Simulation summary

According to HSE, orthorhombic intermetallic MoRh2Pt (space group Cmmm, orthorhombic) has a unit cell volume of 113.6 Å³ and a number of formula units Z of 2.
According to SevenNet-l3i5 (machine-learned potential), orthorhombic zinc zirconium oxide Zn2ZrO4 (space group Pbam, orthorhombic) has a conventional cell volume of 173.0 Å³ and a number of formula units Z of 2.
At the r2SCAN+rVV10 level, Ba2CoSb2 (space group Ibam) shows a cell volume (Z = 4) of 690.4 Å³.
At the r²SCAN level, tetragonal intermetallic Zr3Pd12Cd (space group P4/mmm, tetragonal) shows a cell volume V (Z = 1) of 256.0 Å³.
At the MACE-MPA-0 (machine-learned potential) level, monoclinic SrSbO3 (space group C2/m, monoclinic) shows a volume of the conventional unit cell of 296.9 Å³ and a number of formula units Z of 4.
According to r²SCAN, orthorhombic intermetallic Sc8Fe2Zn (space group Imm2, orthorhombic) has a unit cell volume (22 atoms) of 452.8 Å³ and a volume per atom of 20.58 Å³.
At the r²SCAN level, tetragonal zinc telluride (ZnTe) (space group I4/m, tetragonal) shows a unit cell volume (16 atoms) of 544.1 Å³ and a volume per atom of 34.01 Å³.
According to MACE-MPA-0 (machine-learned potential), tetragonal intermetallic HfTi3Cu2 (space group P4mm, tetragonal) has a cell volume (6 atoms) of 97.11 Å³.
At the BEEF-vdW level, tetragonal intermetallic W4Cu (space group I4/mmm, tetragonal) shows a conventional cell volume (10 atoms) of 154.9 Å³ and a volume per atom of 15.49 Å³.
According to SevenNet-l3i5 (machine-learned potential), tetragonal cesium silver chloride Cs2AgCl (space group P4/mmm, tetragonal) has a unit cell volume (Z = 1) of 166.0 Å³.
According to SevenNet-0 (machine-learned potential), TaSiC2 (space group P-4m2) has a volume of the conventional unit cell (Z = 1) of 49.14 Å³ and a volume per atom of 12.28 Å³.
At the MACE-MPA-0 (machine-learned potential) level, rhombohedral Sn2CGe (space group R3m, rhombohedral) shows a unit-cell volume (hexagonal axes) of 266.8 Å³ and a number of formula units Z of 3.
At the PET-MAD-S 1.6 (machine-learned potential) level, Ge4SiC3 (space group R3m) shows a volume of the unit cell (hexagonal axes) of 361.2 Å³ and a number of formula units Z of 3.
According to r2SCAN+rVV10, tetragonal potassium iridium phosphide KIrP (space group P4/nmm, tetragonal) has a cell volume V of 160.2 Å³ and a number of atoms in the cell of 6.
According to MACE-MPA-0 (machine-learned potential), rhombohedral strontium lanthanum hafnium oxide SrLa2HfO6 (space group R3, rhombohedral) has a volume of the conventional unit cell (hexagonal axes) of 488.2 Å³, a number of atoms in the cell of 30 and a volume per atom of 16.27 Å³.
At the r2SCAN+D3(BJ)-ATM level, tetragonal intermetallic VRhZn (space group P4/nmm, tetragonal) shows a unit cell volume of 79.65 Å³, a number of formula units Z of 2 and a volume per atom of 13.28 Å³.
At the PET-OMAD-S (machine-learned potential) level, orthorhombic hafnium niobium palladium silicide HfNb2Pd15Si3 (space group Cmmm, orthorhombic) shows a unit cell volume of 632.7 Å³ and a number of formula units Z of 2.
At the DFT-LDA level, Pb3HfTi2O9 (space group Pmm2) shows a cell volume V of 190.4 Å³, a number of formula units Z of 1 and a volume per atom of 12.69 Å³.
According to vdW-DF-cx, fluorite-type Al2Cu has a unit cell volume (12 atoms) of 190.0 Å³.
At the GGA-PBEsol level, orthorhombic intermetallic LuScNi2Ga4 (space group Amm2, orthorhombic) shows a unit cell volume of 248.0 Å³ and a number of atoms in the cell of 16.
According to rev-vdW-DF2, AgCd2GaS4 (space group Pmn21) has a conventional cell volume (16 atoms) of 376.8 Å³.
According to r2SCAN+U, triclinic molybdenum oxide Mo19O49 (space group P1, triclinic) has a unit cell volume of 1252 Å³ and a number of formula units Z of 1.
At the DFT-LDA level, orthorhombic yttrium lead germanide YPbGe2 (space group Cmcm, orthorhombic) shows a conventional cell volume (16 atoms) of 356.5 Å³.
At the PET-OMAD-S (machine-learned potential) level, In4GaAs4Sb (space group R3m) shows a conventional cell volume (hexagonal axes) of 849.3 Å³, a number of formula units Z of 3 and a volume per atom of 28.31 Å³.
According to GGA-PBEsol, rhombohedral magnesium tin oxide MgSnO2 (space group R3m, rhombohedral) has a unit-cell volume (hexagonal axes, Z = 3) of 178.4 Å³ and a volume per atom of 14.87 Å³.
According to vdW-DF2, rhombohedral indium (In) (space group R-3m, rhombohedral) has a conventional cell volume (hexagonal axes, 3 atoms) of 101.8 Å³.
According to r²SCAN, tetragonal In5BP2As4 (space group P4mm, tetragonal) has a cell volume V (12 atoms) of 258.6 Å³ and a volume per atom of 21.55 Å³.
At the LAK level, cubic intermetallic TaNb (space group Fd-3m, cubic) shows a unit-cell volume (16 atoms) of 306.1 Å³.
At the HSE level, monoclinic BaCuB2O5 (space group C2, monoclinic) shows a unit cell volume (18 atoms) of 239.8 Å³.
According to r²SCAN, tetragonal potassium gallium fluoride KGa2F7 (space group I4/mmm, tetragonal) has a cell volume of 227.0 Å³ and a number of atoms in the cell of 20.
At the r²SCAN level, K3TlF4 (space group Pm-3m) shows a volume of the conventional unit cell (Z = 1) of 157.1 Å³.
According to DFT-LDA, cubic beryllium mercury telluride Be3HgTe4 (space group P-43m, cubic) has a conventional cell volume of 193.6 Å³ and a number of formula units Z of 1.